{"compound": "As in place of Ge at the interface of GeO2 on Ge(111)", "system": "1.79×10¹⁴ per cm²", "method": "DFT-r2SCAN", "remark": "a nearly equal site gives another shift; an idealized interface; this method failed its lab check", "segregation energy (from the interior of Ge) [eV]": -0.11}